{"formula": "CoPdSi2", "sg": "P2_1", "xc": "PBE", "cell volume [Å³]": 100.6, "number of atoms in the cell": 8, "volume per atom [Å³]": 12.58}
{"formula": "Al5Ga3P4As4", "sg": "P1", "xc": "PET-OMat-S (machine-learned potential)", "unit cell volume (16 atoms) [Å³]": 285.5}
{"formula": "Ni9GaGe2", "sg": "P4/mmm", "xc": "SevenNet-l3i5 (machine-learned potential)", "volume of the conventional unit cell (12 atoms) [Å³]": 136.4}
{"formula": "ZrRuCoAl", "sg": "F-43m", "xc": "PET-OMat-S (machine-learned potential)", "cell volume V (16 atoms) [Å³]": 235.9}
{"formula": "copper(II) oxide (CuO)", "sg": "P6_222", "xc": "PBE", "cell volume V (Z = 3) [Å³]": 60.96}
{"formula": "Ce12Re5C15", "sg": "P-62m", "xc": "r²SCAN", "conventional cell volume (32 atoms) [Å³]": 545.3, "volume per atom [Å³]": 17.04}
{"formula": "chalcopyrite copper gallium selenide", "xc": "HSE06", "volume of the conventional unit cell (16 atoms) [Å³]": 354.7}
{"formula": "inverse perovskite Ba3PbO", "sg": "Pm-3m", "xc": "PBEsol", "unit cell volume (5 atoms) [Å³]": 158.4}
{"formula": "fcc tungsten", "xc": "PBEsol", "unit-cell volume (4 atoms) [Å³]": 63.95}
{"formula": "BeGeP2", "sg": "Pna2_1", "xc": "r²SCAN", "unit-cell volume (Z = 4) [Å³]": 279.5}
{"formula": "cation-ordered rock-salt lithium orthoniobate", "xc": "r2SCAN+rVV10", "volume of the conventional unit cell (64 atoms) [Å³]": 584.2, "volume per atom [Å³]": 9.128}
{"formula": "BaSnS2", "sg": "P2_1/c", "xc": "LDA", "unit cell volume [Å³]": 433.3, "number of formula units Z": 4, "volume per atom [Å³]": 27.08}